DFT results

4H-SiC in P63mc, N on C's site next to interstitial O
functional: hybrid DFT (HSE06)
E_bind (N_C^{+1} + O_i^{0} ⇌ (N_C–O_i)^{+1}, isolated defects minus complex): 0.38 eV
E_bind (N_C^{+1} + O_i^{-2} ⇌ (N_C–O_i)^{-1}, isolated defects minus complex): 1.58 eV

wurtzite ZnO in P63mc, S on O's site next to a vacancy of Zn
functional: hybrid DFT (HSE06)
remark: S_O–v_Zn can rearrange into a lower defect
E_bind (S_O^{0} + V_Zn^{+1} ⇌ (S_O–V_Zn)^{+1}, isolated defects minus complex): 2.95 eV
E_bind (S_O^{0} + V_Zn^{0} ⇌ (S_O–V_Zn)^{0}, isolated defects minus complex): 2.22 eV
E_bind (S_O^{0} + V_Zn^{-2} ⇌ (S_O–V_Zn)^{-2}, isolated defects minus complex): 0.69 eV

alpha-quartz SiO2 in P3221, C on Si's site next to N on O's site
functional: hybrid DFT (HSE06)
E_bind (C_Si^{0} + N_O^{0} ⇌ (C_Si–N_O)^{0}, isolated defects minus complex): 0.84 eV
E_bind (C_Si^{0} + N_O^{-1} ⇌ (C_Si–N_O)^{-1}, isolated defects minus complex): 0.63 eV

rhombohedral LaAlO3 in R-3c, Hf on Al's site next to Hf on Al's site
functional: DFT (r2SCAN)
E_bind (Hf_Al^{+1} + Hf_Al^{+1} ⇌ (Hf_Al–Hf_Al)^{+2}, isolated defects minus complex): -0.26 eV

gallium(III) nitride (GaN), Li substitutional on Ga neighboring an Al substitutional on Ga
functional: hybrid DFT (HSE06)
E_bind (EF at the VBM, isolated defects minus complex): 0.03 eV
E_bind (EF at midgap, isolated defects minus complex): 0.05 eV
E_bind (EF at the CBM, isolated defects minus complex): 0.05 eV
E_bind (neutral defects, isolated defects minus complex): 0.04 eV

monoclinic zirconium dioxide in P2_1/c, Ge substitutional on Zr neighboring a Ca substitutional on Zr
functional: DFT (r2SCAN)
remark: the host may rearrange around Ca_Zr–Ge_Zr(0); the host may rearrange around Ca_Zr(0)
E_bind (Ca_Zr^{0} + Ge_Zr^{0} ⇌ (Ca_Zr–Ge_Zr)^{0}, isolated defects minus complex): 0.84 eV

aluminum nitride (AlN), Li substitutional on Al neighboring a Ca substitutional on Al
functional: DFT (r2SCAN)
remark: the host may rearrange around Ca_Al–Li_Al(+1)
E_bind (Ca_Al^{0} + Li_Al^{+1} ⇌ (Ca_Al–Li_Al)^{+1}, isolated defects minus complex): 0.72 eV

monoclinic HfO2 in P21/c, Ca on Hf's site next to Si on Hf's site
functional: hybrid DFT (HSE06)
remark: some electrons of Ca_Hf–Si_Hf(-4) may be the host's own; Ca_Hf–Si_Hf(-4) may not be converged; some electrons of Si_Hf(-2) may be the host's own
E_bind (Ca_Hf^{-2} + Si_Hf^{-2} ⇌ (Ca_Hf–Si_Hf)^{-4}, isolated defects minus complex): -0.35 eV

zircon-type hafnium orthosilicate, interstitial H neighboring an Al substitutional on Si
functional: DFT (r2SCAN)
E_bind (Al_Si^{0} + H_i^{+1} ⇌ (Al_Si–H_i)^{+1}, isolated defects minus complex): 0.10 eV
E_bind (Al_Si^{-1} + H_i^{+1} ⇌ (Al_Si–H_i)^{0}, isolated defects minus complex): 0.82 eV
E_bind (Al_Si^{-1} + H_i^{-1} ⇌ (Al_Si–H_i)^{-2}, isolated defects minus complex): -0.25 eV

zinc-blende GaAs in F-43m, Se on As's site next to Se on As's site
functional: hybrid DFT (HSE06)
E_bind (EF at the VBM, isolated defects minus complex): -0.28 eV
E_bind (EF at midgap, isolated defects minus complex): -0.28 eV
E_bind (EF at the CBM, isolated defects minus complex): -0.28 eV
E_bind (neutral defects, isolated defects minus complex): -0.28 eV

CuAu-I ordered InGaAs2 in P-4m2, Sn on In's site next to Te on As's site, an ordered alloy
functional: DFT (r2SCAN)
E_bind (Sn_In^{+1} + Te_As^{+1} ⇌ (Sn_In–Te_As)^{+2}, isolated defects minus complex): -0.43 eV

zinc-blende GaSb in F-43m, Si on Sb's site next to a vacancy of Sb
functional: hybrid DFT (HSE06)
remark: Si_Sb–v_Sb can rearrange into a lower defect; v_Sb can rearrange into a lower defect
E_bind (Si_Sb^{-1} + V_Sb^{+1} + 2 h⁺ ⇌ (Si_Sb–V_Sb)^{+2}, isolated defects minus complex): 0.51 eV
E_bind (Si_Sb^{-1} + V_Sb^{+1} ⇌ (Si_Sb–V_Sb)^{0}, isolated defects minus complex): 0.33 eV

β-gallium(III) oxide in C2/m, vacancy on the Ga sublattice neighboring a Be substitutional on Ga
functional: PBE0
remark: Be_Ga–v_Ga can rearrange into a lower defect; the host may rearrange around v_Ga(-2); v_Ga can rearrange into a lower defect
E_bind (Be_Ga^{-1} + V_Ga^{-2} ⇌ (Be_Ga–V_Ga)^{-3}, isolated defects minus complex): -0.44 eV

h-BN in P63/mmc, C on N's site next to a vacancy of B
functional: hybrid DFT (HSE06)
remark: C_N–v_B(+1) can rearrange into a lower defect; C_N–v_B can rearrange into a lower defect; v_B can rearrange into a lower defect
E_bind (C_N^{+1} + V_B^{0} ⇌ (C_N–V_B)^{+1}, isolated defects minus complex): 5.28 eV

silicon (Si), interstitial C neighboring substitutional B
functional: DFT (r2SCAN)
E_bind (B_Si^{-1} + C_i^{+1} ⇌ (B_Si–C_i)^{0}, isolated defects minus complex): 1.79 eV
E_bind (B_Si^{-1} + C_i^{0} ⇌ (B_Si–C_i)^{-1}, isolated defects minus complex): 1.08 eV

beta-Si3N4 in P63/m, B on Si's site next to C on N's site
functional: hybrid DFT (HSE06)
E_bind (EF at the VBM, isolated defects minus complex): 1.36 eV
E_bind (EF at midgap, isolated defects minus complex): -0.52 eV
E_bind (EF at the CBM, isolated defects minus complex): -0.76 eV
E_bind (neutral defects, isolated defects minus complex): 1.18 eV

germanium (Ge), substitutional N neighboring substitutional Ga
functional: hybrid DFT (HSE06)
E_bind (EF at the VBM, isolated defects minus complex): 0.87 eV
E_bind (EF at midgap, isolated defects minus complex): 0.80 eV
E_bind (EF at the CBM, isolated defects minus complex): 0.26 eV
E_bind (neutral defects, isolated defects minus complex): 1.18 eV

zinc-blende GaP in F-43m, Si on Ga's site next to a vacancy of P
functional: hybrid DFT (HSE06)
remark: Si_Ga–v_P can rearrange into a lower defect; v_P(-3) can rearrange into a lower defect; v_P can rearrange into a lower defect; a lower state of v_P(-3) may be missing
E_bind (EF at the CBM, isolated defects minus complex): 0.79 eV

c-indium(III) oxide, interstitial F neighboring a Ga substitutional on In
functional: PBE0
remark: Ga_In–F_i(+2) can rearrange into a lower defect; Ga_In–F_i can rearrange into a lower defect; F_i(+1) can rearrange into a lower defect; F_i can rearrange into a lower defect
E_bind (Ga_In^{+1} + F_i^{+1} ⇌ (Ga_In–F_i)^{+2}, isolated defects minus complex): 0.41 eV

rutile titania, vacancy on the O sublattice neighboring a F substitutional on O
functional: hybrid DFT (HSE06)
remark: sensitive to the host's soft mode
E_bind (F_O^{0} + V_O^{+1} ⇌ (F_O–V_O)^{+1}, isolated defects minus complex): -0.11 eV
E_bind (F_O^{0} + V_O^{0} ⇌ (F_O–V_O)^{0}, isolated defects minus complex): -0.11 eV

fluorite calcium fluoride, vacancy on the Ca sublattice neighboring a Na substitutional on Ca
functional: DFT (r2SCAN)
remark: the host may rearrange around Na_Ca–v_Ca(0); the host may rearrange around v_Ca(0)
E_bind (Na_Ca^{0} + V_Ca^{0} ⇌ (Na_Ca–V_Ca)^{0}, isolated defects minus complex): 0.77 eV

α-quartz germania in P3_121, vacancy on the Ge sublattice neighboring a F substitutional on O
functional: DFT (r2SCAN)
remark: F_O–v_Ge(+1) can rearrange into a lower defect; F_O–v_Ge can rearrange into a lower defect; v_Ge can rearrange into a lower defect
E_bind (F_O^{+1} + V_Ge^{0} ⇌ (F_O–V_Ge)^{+1}, isolated defects minus complex): 2.42 eV

HZO (HfZrO4) in Pc, Sc substitutional on Hf neighboring a F substitutional on O, an ordered alloy
functional: hybrid DFT (HSE06)
remark: the host may rearrange around Sc_Hf(+1)
E_bind (Fermi level at the host's own trapped hole's level, isolated defects minus complex): 0.08 eV

ZrSiO4 in I41/amd, Al on Si's site next to Al on Si's site
functional: hybrid DFT (HSE06)
remark: Al_Si–Al_Si(+2) can rearrange into a lower defect; the host may rearrange around Al_Si–Al_Si(+2)
E_bind (EF at the VBM, isolated defects minus complex): 0.93 eV

hexagonal La2O3 in P-3m1, N on O's site next to Y on La's site
functional: PBE0
remark: the host may rearrange around N_O–Y_La(+5); N_O–Y_La(+5) may not be converged; the host may rearrange around N_O(+5); N_O(+5) may not be converged
E_bind (N_O^{+5} + Y_La^{0} ⇌ (N_O–Y_La)^{+5}, isolated defects minus complex): 0.66 eV

alpha-aluminum oxide, Mg substitutional on Al neighboring a Ga substitutional on Al
functional: hybrid DFT (HSE06)
E_bind (Ga_Al^{+1} + Mg_Al^{+1} ⇌ (Ga_Al–Mg_Al)^{+2}, isolated defects minus complex): 0.05 eV
E_bind (Ga_Al^{0} + Mg_Al^{+1} ⇌ (Ga_Al–Mg_Al)^{+1}, isolated defects minus complex): 0.03 eV
E_bind (Ga_Al^{0} + Mg_Al^{0} ⇌ (Ga_Al–Mg_Al)^{0}, isolated defects minus complex): 0.03 eV
E_bind (Ga_Al^{0} + Mg_Al^{-1} ⇌ (Ga_Al–Mg_Al)^{-1}, isolated defects minus complex): 0.01 eV